DFT results

We ran PBE+D3(BJ) on Na2FCl (space group P4/mmm) and found that its unit-cell volume is 72.52 Å³ and its number of atoms in the cell is 4.

We ran r2SCAN+rVV10 on Hg₂SrCl₆ (space group C2/m) and found that its cell volume V (Z = 2) is 519.7 Å³.

When V₂Ba₂O₅ (space group P4/mmm) is calculated with DFT (PBEsol), the unit-cell volume is 119.6 Å³, the number of atoms in the cell is 9 and the volume per atom is 13.29 Å³.

We ran HSE06+D3 on NICl₆ (space group P4̄2₁m) and found that its cell volume (16 atoms) is 491.0 Å³.

When LaPd5Ge2 (space group C2/m) is calculated with DFT (PBEsol), the unit-cell volume is 275.8 Å³ and the number of atoms in the cell is 16.

We ran DFT (r2SCAN) on LaTa2NbN6 (space group I-4m2) and found that its unit-cell volume is 283.0 Å³ and its number of formula units Z is 2.

When VNb₂O₆ (space group P4₂/mnm) is calculated with r2SCAN+U+rVV10, the conventional cell volume is 206.1 Å³, the number of formula units Z is 2 and the volume per atom is 11.45 Å³.

When Hf3S (space group P6322) is calculated with mBEEF, the volume of the conventional unit cell is 160.4 Å³ and the number of formula units Z is 2.

When Ni₅Co₃ (space group P2/m) is calculated with DFT (r2SCAN), the unit cell volume (8 atoms) is 84.64 Å³ and the volume per atom is 10.58 Å³.

When C₆H₆AgBF₄N₄ (space group Pc) is calculated with r2SCAN+rVV10, the cell volume is 458.0 Å³ and the number of atoms in the cell is 44.

When K3LiPu2O9 (space group P-3m1) is calculated with DFT (r2SCAN), the volume of the conventional unit cell is 217.1 Å³, the number of atoms in the cell is 15 and the volume per atom is 14.47 Å³.

We ran DFT (r2SCAN) on SnNiRhHf (space group F4̄3m) and found that its volume of the unit cell is 257.3 Å³ and its number of formula units Z is 4.

We ran MACE-MPA-0 (machine-learned potential) on Ag2HgSiS4 (space group Pmn21) and found that its unit cell volume is 370.9 Å³ and its number of atoms in the cell is 16.

We ran DFT (PBEsol) on Ga3SiCN3 (space group Pm) and found that its volume of the conventional unit cell is 88.30 Å³ and its number of atoms in the cell is 8.

When TaBe₃N₃ (space group P6̄m2) is calculated with DFT (r2SCAN), the unit-cell volume is 55.23 Å³ and the number of atoms in the cell is 7.

We ran DFT (r2SCAN) on WCo2Ir4Ga (space group P4/mmm) and found that its unit cell volume is 108.5 Å³ and its number of atoms in the cell is 8.

When Zn₂SrCs₂Se₄ (space group C2/m) is calculated with optB88-vdW, the unit cell volume is 569.5 Å³ and the number of formula units Z is 2.

We ran rVV10 on C₁₈H₂₂Al₂O₄Se₂ (space group P1̄) (remark: doubtful: the cell isn't fully relaxed) and found that its unit cell volume is 516.4 Å³ and its number of formula units Z is 1.

When Ga3O3N (space group Ima2) is calculated with DFT (r2SCAN), the volume of the unit cell (Z = 4) is 288.7 Å³.

When In₂CuHf (space group P4/mmm) is calculated with DFT (r2SCAN), the cell volume is 76.16 Å³, the number of formula units Z is 1 and the volume per atom is 19.04 Å³.

We ran DFT (r2SCAN) on InZnLa₂ (space group Pmm2) and found that its unit-cell volume (Z = 1) is 112.5 Å³ and its volume per atom is 28.13 Å³.

We ran r2SCAN+D3(BJ) on Nb₂HfTe₆ (space group C2/m) and found that its conventional cell volume (18 atoms) is 498.9 Å³.

When Ge₅Si₄C₃ (space group Pm) is calculated with DFT (PBEsol), the cell volume V is 195.4 Å³, the number of formula units Z is 1 and the volume per atom is 16.28 Å³.

When Ga₄InCuTe₈ (space group P4̄2m) is calculated with PET-OMAD-S (machine-learned potential), the unit cell volume is 419.2 Å³, the number of formula units Z is 1 and the volume per atom is 29.94 Å³.